Formula & Space group & Theory & Remark & Result \\
\hline
tetragonal ScV2Al4 & I4/mmm & DFT (r2SCAN) & - & maximum local magnetic moment 1.57 μ_B; saturation magnetic polarisation Js 0.00 T; abs((N_↑ − N_↓)/(N_↑ + N_↓)) at EF 0.00 %; lowest energy among non-FM spin configurations, referenced to FM -133 meV per magnetic atom \\
CoPdZrO6 & P-1 & r2SCAN+U & - & maximum local magnetic moment 0.89 μ_B; saturation magnetic polarisation Js 0.00 T; lowest energy among non-FM spin configurations, referenced to FM -3 meV per magnetic atom \\
monoclinic Co32IrB31 & Cm & DFT (r2SCAN) & the magnetic order is undecided & maximum local magnetic moment 0.72 μ_B; saturation magnetic polarisation Js 0.02 T; abs((N_↑ − N_↓)/(N_↑ + N_↓)) at EF 9 % \\
TiAlAs2 & P3m1 & r2SCAN+rVV10 & the magnetic order is undecided & maximum local magnetic moment 0.72 μ_B; saturation magnetic polarisation Js 0.00 T; abs((N_↑ − N_↓)/(N_↑ + N_↓)) at EF 0.00 %; lowest energy among non-FM spin configurations, referenced to FM -3 meV per magnetic atom \\
monoclinic Co3NiIr5Pt & Pm & DFT (r2SCAN) & - & maximum local magnetic moment 2.14 μ_B; saturation magnetic polarisation Js 0.79 T; abs((N_↑ − N_↓)/(N_↑ + N_↓)) at EF 16 %; lowest energy among non-FM spin configurations, referenced to FM 7 meV per magnetic atom \\
monoclinic Li2Ti3VN6 & Pm & DFT (r2SCAN) & - & maximum local magnetic moment 0.36 μ_B; saturation magnetic polarisation Js 0.00 T; lowest energy among non-FM spin configurations, referenced to FM -33 meV per magnetic atom \\
cubic Mn3Ir2Al & Fd-3m & DFT (r2SCAN) & - & maximum local magnetic moment 3.97 μ_B; saturation magnetic polarisation Js 0.01 T; abs((N_↑ − N_↓)/(N_↑ + N_↓)) at EF 4 %; lowest energy among non-FM spin configurations, referenced to FM -166 meV per magnetic atom \\
hexagonal Nd10In3Te3 & P-62m & DFT (r2SCAN) & 4f moments left out; the magnetic order is undecided & maximum local magnetic moment 0.15 μ_B; saturation magnetic polarisation Js 0.00 T; abs((N_↑ − N_↓)/(N_↑ + N_↓)) at EF 0.00 %; lowest energy among non-FM spin configurations, referenced to FM -1 meV per magnetic atom \\
Mn3P2 & P-3m1 & DFT (r2SCAN) & - & maximum local magnetic moment 4.12 μ_B; saturation magnetic polarisation Js 0.00 T; abs((N_↑ − N_↓)/(N_↑ + N_↓)) at EF 0.00 %; lowest energy among non-FM spin configurations, referenced to FM -267 meV per magnetic atom \\
cubic Bi2Mn3InO11 & Pn-3 & hybrid DFT (HSE06) & the magnetic order is undecided & maximum local magnetic moment 2.60 μ_B; saturation magnetic polarisation Js 0.52 T; lowest energy among non-FM spin configurations, referenced to FM 47 meV per magnetic atom \\
Cr3O5 & P-1 & r2SCAN+U & - & maximum local magnetic moment 2.41 μ_B; saturation magnetic polarisation Js 0.00 T; lowest energy among non-FM spin configurations, referenced to FM -12 meV per magnetic atom \\
rhombohedral HgVO3 & R-3c & DFT (r2SCAN) & - & maximum local magnetic moment 0.87 μ_B; saturation magnetic polarisation Js 0.21 T; abs((N_↑ − N_↓)/(N_↑ + N_↓)) at EF 100 %; lowest energy among non-FM spin configurations, referenced to FM 27 meV per magnetic atom \\
Ag2InSbO6 & Imma & r2SCAN+rVV10 & - & maximum local magnetic moment 0.30 μ_B; saturation magnetic polarisation Js 0.00 T; abs((N_↑ − N_↓)/(N_↑ + N_↓)) at EF 95 %; lowest energy among non-FM spin configurations, referenced to FM -7 meV per magnetic atom \\
cubic TaFe2Rh & Fm-3m & DFT (r2SCAN) & - & maximum local magnetic moment 2.83 μ_B; saturation magnetic polarisation Js 1.13 T; abs((N_↑ − N_↓)/(N_↑ + N_↓)) at EF 9 %; lowest energy among non-FM spin configurations, referenced to FM 150 meV per magnetic atom \\
tetragonal CaCo2Si3 & I4/mmm & DFT (r2SCAN) & the magnetic order is undecided & maximum local magnetic moment 0.17 μ_B; saturation magnetic polarisation Js 0.02 T; abs((N_↑ − N_↓)/(N_↑ + N_↓)) at EF 2 %; lowest energy among non-FM spin configurations, referenced to FM 1 meV per magnetic atom \\
orthorhombic MnPdO4 & Fdd2 & DFT (r2SCAN) & - & maximum local magnetic moment 2.39 μ_B; saturation magnetic polarisation Js 0.00 T; lowest energy among non-FM spin configurations, referenced to FM -25.6 meV per magnetic atom \\
rhombohedral YNi4PSe4 & R3 & r2SCAN+rVV10 & the magnetic order is undecided & maximum local magnetic moment 0.89 μ_B; saturation magnetic polarisation Js 0.05 T; abs((N_↑ − N_↓)/(N_↑ + N_↓)) at EF 41 % \\
monoclinic LaMnN3 & C2/m & DFT (r2SCAN) & - & maximum local magnetic moment 2.65 μ_B; saturation magnetic polarisation Js 0.00 T; lowest energy among non-FM spin configurations, referenced to FM -348 meV per magnetic atom \\
rhombohedral Zn2GaCr3Se8 & R-3m & hybrid DFT (HSE06) & - & maximum local magnetic moment 3.00 μ_B; saturation magnetic polarisation Js 0.00 T; lowest energy among non-FM spin configurations, referenced to FM -9 meV per magnetic atom \\
rhombohedral Fe6CoGe & R-3m & DFT (r2SCAN) & - & maximum local magnetic moment 2.93 μ_B; saturation magnetic polarisation Js 2.18 T; abs((N_↑ − N_↓)/(N_↑ + N_↓)) at EF 37 %; lowest energy among non-FM spin configurations, referenced to FM 47 meV per magnetic atom \\
monoclinic LiCu3Ni2Ge2S8 & P2 & DFT (r2SCAN) & - & maximum local magnetic moment 1.29 μ_B; saturation magnetic polarisation Js 0.00 T; lowest energy among non-FM spin configurations, referenced to FM -20.6 meV per magnetic atom \\
Ba2CoFe2O7 & P-421m & r2SCAN+U & - & maximum local magnetic moment 3.58 μ_B; saturation magnetic polarisation Js 0.30 T; lowest energy among non-FM spin configurations, referenced to FM -274 meV per magnetic atom \\
monoclinic MoO(SO4) & P21/m & r2SCAN+U & - & maximum local magnetic moment 1.55 μ_B; saturation magnetic polarisation Js 0.00 T; lowest energy among non-FM spin configurations, referenced to FM -4 meV per magnetic atom \\
Ca4MnO5 & C2/m & r2SCAN+U & - & maximum local magnetic moment 4.35 μ_B; saturation magnetic polarisation Js 0.00 T; lowest energy among non-FM spin configurations, referenced to FM -2 meV per magnetic atom \\
rhombohedral AgCo2O4 & R-3m & r2SCAN+U & - & maximum local magnetic moment 0.98 μ_B; saturation magnetic polarisation Js 0.00 T; lowest energy among non-FM spin configurations, referenced to FM -28 meV per magnetic atom \\
trigonal FeZrCl6 & P-31c & r2SCAN+rVV10 & - & maximum local magnetic moment 3.54 μ_B; saturation magnetic polarisation Js 0.00 T; lowest energy among non-FM spin configurations, referenced to FM -1 meV per magnetic atom \\
cubic Co4AlSi3 & Im-3m & DFT (r2SCAN) & - & maximum local magnetic moment 0.89 μ_B; saturation magnetic polarisation Js 0.43 T; abs((N_↑ − N_↓)/(N_↑ + N_↓)) at EF 63 %; lowest energy among non-FM spin configurations, referenced to FM 99 meV per magnetic atom \\
triclinic Ni2Co2SeS7 & P1 & DFT (r2SCAN) & - & maximum local magnetic moment 1.28 μ_B; saturation magnetic polarisation Js 0.13 T; abs((N_↑ − N_↓)/(N_↑ + N_↓)) at EF 100 %; lowest energy among non-FM spin configurations, referenced to FM -27 meV per magnetic atom \\
triclinic Ni2Rh2O5 & P1 & r2SCAN+U & - & maximum local magnetic moment 1.66 μ_B; saturation magnetic polarisation Js 0.00 T; lowest energy among non-FM spin configurations, referenced to FM -81 meV per magnetic atom \\
cubic WCr & Pm-3m & DFT (r2SCAN) & the magnetic order is undecided & maximum local magnetic moment 0.16 μ_B; saturation magnetic polarisation Js 0.03 T; abs((N_↑ − N_↓)/(N_↑ + N_↓)) at EF 37 %; lowest energy among non-FM spin configurations, referenced to FM 0.0 meV per magnetic atom \\
monoclinic Cs7KTl4Mn4Br12Cl12 & Cm & r2SCAN+rVV10 & - & maximum local magnetic moment 4.25 μ_B; saturation magnetic polarisation Js 0.00 T; lowest energy among non-FM spin configurations, referenced to FM -40 meV per magnetic atom \\
hexagonal ZrTi2 & P6/mmm & DFT (r2SCAN) & - & maximum local magnetic moment 0.77 μ_B; saturation magnetic polarisation Js 0.00 T; abs((N_↑ − N_↓)/(N_↑ + N_↓)) at EF 0.00 %; lowest energy among non-FM spin configurations, referenced to FM -16.1 meV per magnetic atom \\